{"formula": "hexagonal TiB2(0001) on top of hexagonal GaN(10-10)", "xc": "r2SCAN+rVV10", "remark": "this method failed a lab check: work of separation", "work of separation [J/m²]": 3.43}
{"formula": "P63/mmc Ta2GaC(0001) on P63/mmc Zr(0001)", "xc": "r2SCAN+rVV10", "work of separation [J/m²]": 4.54, "smallest cross-interface atomic separation [Å]": 3.04, "interfacial contact potential [eV]": 0.63}
{"formula": "Cmc21 Ca3Ti2O7(100) on F-43m ZnSe(100)", "xc": "r2SCAN+rVV10", "work of separation [J/m²]": 1.07, "smallest cross-interface atomic separation [Å]": 1.92, "interface dipole [eV]": -2.15}
{"formula": "cubic CdSe(110) on top of cubic CdF2(110)", "xc": "r2SCAN+rVV10", "work of separation [J/m²]": 0.57, "smallest cross-interface atomic separation [Å]": 2.20, "interface dipole [eV]": 0.82}
{"formula": "tetragonal MoO2(001) on top of cubic TiN(100)", "xc": "r2SCAN+rVV10", "work of separation [J/m²]": 2.05, "smallest cross-interface atomic separation [Å]": 1.93, "interfacial contact potential [eV]": 1.37}
{"formula": "Fm-3m MgO(100) on P42/nmc ZrO2(001)", "xc": "r2SCAN+rVV10", "work of separation [J/m²]": 0.563, "smallest cross-interface atomic separation [Å]": 2.12, "interface dipole [eV]": -0.713}
{"formula": "cubic BaSnO3(100) on top of cubic RuS2(100)", "xc": "r2SCAN+rVV10", "work of separation [J/m²]": 1.11, "smallest cross-interface atomic separation [Å]": 2.53, "interface dipole [eV]": 0.308}
{"formula": "interface between Tl(0001) and Si3N4(10−10) (β-silicon nitride structure)", "xc": "r2SCAN+rVV10", "remark": "this method failed its lab check", "work of separation [J/m²]": 1.26, "effective work of adhesion min(W_sep, 2γ_metal) [J/m²]": 0.94, "contact angle θ [°]": 0}
{"formula": "tetragonal Zr3GeO8(101) on top of half-Heusler TmNiSb(110)", "xc": "r2SCAN+rVV10", "work of separation [J/m²]": 1.90, "smallest cross-interface atomic separation [Å]": 2.08}
{"formula": "orthorhombic MgSiN2(010) on top of tetragonal Ca3BN3(110)", "xc": "r2SCAN+rVV10", "work of separation [J/m²]": 1.55, "smallest cross-interface atomic separation [Å]": 1.81, "interface dipole [eV]": 2.16}
{"formula": "interface between Ta(110) and MgTiO3(10−14) (ilmenite structure)", "xc": "r2SCAN+rVV10", "remark": "this method failed a lab check: a work of adhesion's change between two substrates", "work of separation [J/m²]": 2.05, "effective work of adhesion min(W_sep, 2γ_metal) [J/m²]": 2.05, "contact angle θ [°]": 106}
{"formula": "monoclinic Hf2Te(001) on top of rhombohedral Sb2Te3(0001)", "xc": "r2SCAN+rVV10", "remark": "this method failed a lab check: work of separation", "work of separation [J/m²]": 0.63}